* (N2O)(Br2) (P21): r2SCAN+rVV10 volume 23 Å^3/atom